an independent-particle absorption spectrum (r2SCAN+rVV10, shifted to HSE06's gap) predicts that ordered Hg0.25Cd0.75Se (C2/m) (gap: HSE06, wavelength: 589, thickness: 500) has a calculated height of the onset of absorption above the band gap of 0.21 eV, a spread of the onset of absorption between polarisations of 0.18 eV, an absorption coefficient at 589 nm of 0.00 per μm, a limiting solar efficiency of a film 500 nm thick of 15.7 %, a refractive index at 589 nm of 3.22 and a birefringence at 589 nm of 1.020.

vdW-DF-cx predicts that AlB2-type zirconium diboride has a density of states within about 0.2 eV of the Fermi level of 0.103 states/eV per atom, a Drude plasma energy (mean over directions) of 4.388 eV, a Drude plasma energy (in the basal plane) of 4.454 eV, a Drude plasma energy (along c) of 4.253 eV, a resistivity times mean free path, ρλ (mean over directions) of 23.18 10⁻¹⁶ Ω m² and a resistivity times mean free path, ρλ (in the basal plane) of 22.41 10⁻¹⁶ Ω m².